Simulation summary

Ir2TiAl in I4/mmm / r2SCAN meta-GGA / average atomic basin volume of iridium from Bader analysis: 21.8 Å3 / average atomic basin volume of titanium from Bader analysis: 8.4 Å3 / average atomic basin volume of aluminum from Bader analysis: 5.0 Å3
Cd2SnSiAs4 in I-42m, holes / r2SCAN + spin-orbit coupling (remark: The undoped crystal's own electrons and holes change the coefficient by 10 μV/K or more up to 10¹⁹ per cm³ at 300 K, up to 10²⁰ at 600 K and up to 10²⁰ at 900 K, and the second set's often at heavier doping and lower temperature too. Those values, of which some even have their sign reversed, hang on the gap, and on giving electrons and holes the same relaxation time. r2SCAN usually makes a gap too narrow) / thermopower at 600 K for a doping level of 1e+18 cm⁻³: -41 μV/K / thermopower at 600 K for a doping level of 1e+19 cm⁻³: -9 μV/K / thermopower at 600 K for a doping level of 1e+20 cm⁻³: 171 μV/K / thermopower at 600 K for a doping level of 1e+21 cm⁻³: 99 μV/K
Ba2Mg6In in P-3m1 / GGA-PBEsol (remark: without LO-TO splitting) / highest Γ-point phonon frequency: 239 cm-1
Rb3Ag3P2 in R-3m / HSE06 hybrid DFT / computed minimum vertical gap between the valence and conduction bands: 2.00 eV / computed E_gap with SO coupling: 1.97 eV
Rb2PuCl6 in Cmc21 / r2SCAN+U / net magnetization: 0.17 T
gamma-InSe in R3m, -2% isotropic strain within the (0001) plane / BEEF-vdW / mean atomic volume: 32.2 Å^3/atom
CrMn2Ru5 in Cm / r2SCAN meta-GGA / resistivity–mean free path product along the worst axis: 23.3 ×10⁻¹⁶ Ω m²
CsTaB2O6 in Pmn21, nitrogen substituting for oxygen (N_O), Wyckoff position 2a at (0, 0.48, 0.74), chemical potentials most favourable to the defect / r2SCAN with HSE06 band edges / energy of defect formation with the Fermi level at the gap centre: 2.44 eV
Ti3FeIrGa3 in P-6 / BEEF-vdW / mean atomic volume: 15.3 Å^3/atom
Fe8Co4GaGe3 in P-43m / SevenNet-l3i5 (machine-learned potential) / frequency of the lowest Γ-point optical mode (negative values denote imaginary frequencies): 53.85 cm-1
AgCuO2 in P63/mmc / r2SCAN meta-GGA / energy separation to the next valence band of the same spin: 0.25 eV
MgNiAu6 in P4/mmm / r2SCAN meta-GGA / Ni 3d PDOS at E_F (states/eV/Ni atom): 0.97 / Au 5d PDOS at E_F (states/eV/Au atom): 0.086